DFT results

compound, symmetry, functional, result
RhCuAl4, P3m1, PET-OMAD-S (machine-learned potential), conventional cell volume (Z = 1) 87.69 Å³
Sr2CuO2(CO3), I4/m, DFT (r2SCAN), conventional cell volume 913.0 Å³; number of atoms in the cell 72
V2Co3, I4/mmm, MS-B86bl, conventional cell volume (Z = 2) 114.8 Å³; volume per atom 11.48 Å³
PtSi, P4/nmm, DFT (PBEsol), conventional cell volume (Z = 2) 57.59 Å³
Mg5PdAl, P4/mmm, PET-MAD-S 1.6 (machine-learned potential), conventional cell volume (7 atoms) 142.3 Å³; volume per atom 20.33 Å³
HfTi3Pd2, P4mm, r²SCAN+rVV10, conventional cell volume 99.62 Å³; number of formula units Z 1; volume per atom 16.60 Å³
Zn2SeTe, P3m1, DFT (r2SCAN), conventional cell volume 101.8 Å³; number of formula units Z 1
ScInGaAlSe6, R3, PET-OMAD-S (machine-learned potential), conventional cell volume (hexagonal axes) 678.7 Å³; number of atoms in the cell 30
VSi2O6, C2/c, hybrid DFT (HSE06), conventional cell volume 407.2 Å³; number of atoms in the cell 36
C10H14O4Pt, P-1, rVV10, conventional cell volume 265.6 Å³; number of formula units Z 1; volume per atom 9.160 Å³
Hf6CBr12, R-3, r²SCAN+rVV10, conventional cell volume (hexagonal axes) 1454 Å³; number of formula units Z 3
Sr2MgH6, P-3m1, PET-OMAD-S (machine-learned potential), conventional cell volume (9 atoms) 104.7 Å³
ScVO4, Cmcm, PET-OMAD-S (machine-learned potential), conventional cell volume 310.3 Å³; number of atoms in the cell 24; volume per atom 12.93 Å³
CuAl4, R-3m, DFT (LDA), conventional cell volume (hexagonal axes) 221.2 Å³; number of formula units Z 3
TaNiB, Pnma, DFT (r2SCAN), conventional cell volume (12 atoms) 130.1 Å³; volume per atom 10.84 Å³
MgNi2Sb, Fm-3m, DFT (PBEsol), conventional cell volume 226.2 Å³; number of formula units Z 4
YAlGa4N6, Cm, SevenNet-l3i5 (machine-learned potential), conventional cell volume (Z = 2) 299.7 Å³
TaAs, P-62m, DFT (PBEsol), conventional cell volume 117.2 Å³; number of atoms in the cell 6
Pb2Sn3HgTe6, Cm, SevenNet-l3i5 (machine-learned potential), conventional cell volume 798.4 Å³; number of formula units Z 2
Ba2Pt4Sn3Bi, P-4m2, PET-OMat-S (machine-learned potential), conventional cell volume (10 atoms) 255.4 Å³; volume per atom 25.54 Å³
CdSnO2, P4mm, rVV10, conventional cell volume 218.2 Å³; number of atoms in the cell 12
Ti3Pt3Zn2, Immm, DFT (r2SCAN), conventional cell volume 238.6 Å³; number of formula units Z 2
Y2CuS4, I4/mmm, SevenNet-0 (machine-learned potential), conventional cell volume 285.3 Å³; number of formula units Z 2
Ti3Co3SiGe2, P-6, DFT (PBE), conventional cell volume 121.7 Å³; number of atoms in the cell 9